Simulation summary

At the DFT-r2SCAN level, Pt2In3 [P-3m1] shows a unit-cell volume of 100.5 Å³, a number of formula units Z of 1 and a volume per atom of 20.11 Å³.

At the HISS level, tetragonal ZrV5W2 [I4/mmm] shows a unit-cell volume (16 atoms) of 236.2 Å³ and a volume per atom of 14.76 Å³.

At the DFT-r2SCAN level, triclinic ScSb5O14 [P-1] shows a unit-cell volume (Z = 1) of 232.2 Å³.

According to rMS-RPBEl, La3Au3Bi2SbH3 [R3] has a unit-cell volume (hexagonal axes, 36 atoms) of 775.1 Å³.

According to DFT-PBE, C15 GdFe2 [Fd-3m] has a unit-cell volume (24 atoms) of 391.0 Å³.

At the r2SCAN+rVV10 level, triclinic C17H11NO4 [P-1] shows a unit-cell volume (Z = 2) of 609.2 Å³.

At the DFT-HSE06 level, hexagonal LaGa2 [P6/mmm] shows a unit-cell volume (3 atoms) of 71.95 Å³.

According to DFT-PBE, monoclinic Rb3GdF6 [P21/c] has a unit-cell volume of 446.4 Å³, a number of formula units Z of 2 and a volume per atom of 22.32 Å³.